DFT results

Compound & Space group & Functional & Remark & Result \\
\hline
SiPN$_{3}$ & P2$_{1}$, #4 & r2SCAN+rVV10 & - & total spin moment 0.00 μB per formula unit \\
NbCo$_{2}$ & Immm, #71 & AM05 & - & net magnetic moment 1.43 μB/formula unit \\
EuRuAl$_{3}$ & P4/mmm, #123 & PBE+U & another spin order may be lower & total spin moment per formula unit 2.3 μB \\
tribasic sodium phosphate & P2$_{1}$/m, #11 & r²SCAN & - & total spin moment 0.00 μB per formula unit \\
Sc$_{3}$BCF & P$\bar{3}$m1, #164 & r²SCAN & - & magnetic moment 0.00 μB/formula unit \\
TiTaF$_{7}$ & C2/m, #12 & r2SCAN+U+rVV10 & the magnetic order is undecided & total magnetic moment 1.00 μB/formula unit \\
Tl3CrSe4 & I-43m & r2SCAN+rVV10 & - & net magnetic moment 1.00 μB/formula unit \\
CrSe2 & Cmcm & rVV10 & - & total spin moment per formula unit 0.00 μB \\
Fe$_{3}$CoPtNi & P4mm, #99 & GGA-PBEsol & another spin order may be lower & net magnetic moment 11.05 μB/formula unit \\
rhombohedral gadolinium oxyfluoride & - & r²SCAN & - & total magnetic moment per formula unit 0.00 μB \\
Co$_{3}$Fe & R$\bar{3}$m, #166 & optB86b-vdW & another spin order may be lower & total magnetic moment 7.08 μB/formula unit \\
zinc arsenide & P$\bar{1}$, #2 & r²SCAN & - & net moment per formula unit 0.00 μB \\
InAlI4 & C2/m & HSE06+D3 & - & magnetic moment per formula unit 0.00 μB \\
Co2Fe3 & C2/m & optB88-vdW & another spin order may be lower & magnetic moment 11.13 μB/formula unit \\
GaNbO4 & C2/m & GGA-PBE & - & total spin moment 0.00 μB per formula unit \\
manganese aluminum boride MAB phase & - & LDA & - & net magnetic moment per formula unit 0.19 μB \\